DFT results

Ir2 Si2 Tb1 [P4/nmm, #129]; r2SCAN (remark: 4f levels left out); energy above hull 29 meV/atom; states at Fermi level 0.44 per eV per atom; unenhanced Sommerfeld coefficient 5.20 mJ/(mol K²); density 12 g/cm³; formation energy with spin-orbit coupling -1.151 eV/atom
Ca1 In2 Pd3 [P63/mmc, #194]; r2SCAN; energy above hull 0.0 meV/atom; cohesive energy 3.90 eV/atom; states at Fermi level 0.39 per eV per atom; unenhanced Sommerfeld coefficient 5.52 mJ/(mol K²); density 8.41 g/cm³
RhPd6Pt [P4/mmm]; r2SCAN; energy above hull 38 meV/atom; cohesive energy 4.44 eV/atom; states at Fermi level 1.24 per eV per atom; unenhanced Sommerfeld coefficient 23.28 mJ/(mol K²); density 13.05 g/cm³; formation energy with spin-orbit coupling 0.022 eV/atom
Bi2 Co1 O6 [P42/mnm, #136]; r2SCAN+U; energy above hull 44 meV/atom; states at Fermi level 0.14 per eV per atom; unenhanced Sommerfeld coefficient 2.88 mJ/(mol K²); density 8.30 g/cm³; formation energy with spin-orbit coupling -0.989 eV/atom
YbSnTeO6 [P312]; r2SCAN; energy above hull 116 meV/atom; cohesive energy 4.68 eV/atom; states at Fermi level 0.45 per eV per atom; unenhanced Sommerfeld coefficient 9.45 mJ/(mol K²); density 7.07 g/cm³; formation energy with spin-orbit coupling -1.942 eV/atom
Ga9 Rh2 [P21/c, #14]; r2SCAN; energy above hull 8 meV/atom; cohesive energy 3.65 eV/atom; states at Fermi level 0.22 per eV per atom; unenhanced Sommerfeld coefficient 5.6 mJ/(mol K²); density 7.71 g/cm³ [experiment: Ga9 Rh2 (Ga9 Rh2 type, Pc): Sommerfeld coefficient = 7.6 mJ/(mol K²)]
CrMn [Imma]; r2SCAN; energy above hull 22 meV/atom; cohesive energy 3.34 eV/atom; states at Fermi level 0.45 per eV per atom; unenhanced Sommerfeld coefficient 2.12 mJ/(mol K²); density 6.23 g/cm³
La2PtAgZn [P21/m]; r2SCAN; energy above hull 60 meV/atom; cohesive energy 4.24 eV/atom; states at Fermi level 0.75 per eV per atom; unenhanced Sommerfeld coefficient 8.85 mJ/(mol K²); density 8.61 g/cm³; formation energy with spin-orbit coupling -0.653 eV/atom
Mo1 Ni9 Sn2 [P4/mmm, #123]; r2SCAN; energy above hull 34 meV/atom; cohesive energy 4.58 eV/atom; states at Fermi level 0.79 per eV per atom; unenhanced Sommerfeld coefficient 22.4 mJ/(mol K²); density 9.74 g/cm³; formation energy with spin-orbit coupling -0.074 eV/atom
HgAs2 [C2/m]; r2SCAN+rVV10; energy above hull 55 meV/atom; cohesive energy 2.23 eV/atom; states at Fermi level 0.11 per eV per atom; unenhanced Sommerfeld coefficient 0.81 mJ/(mol K²); density 7.30 g/cm³; formation energy with spin-orbit coupling 0.046 eV/atom
PtBeSi [Pnma]; r2SCAN; energy above hull 21 meV/atom; cohesive energy 5.27 eV/atom; states at Fermi level 0.16 per eV per atom; unenhanced Sommerfeld coefficient 1.17 mJ/(mol K²); density 9.73 g/cm³; formation energy with spin-orbit coupling -0.548 eV/atom
Ba4 Cu5 O14 Pd1 Y2 [Pmmm, #47]; r2SCAN; energy above hull 17 meV/atom; cohesive energy 5.11 eV/atom; states at Fermi level 0.23 per eV per atom; unenhanced Sommerfeld coefficient 14.0 mJ/(mol K²); density 6.55 g/cm³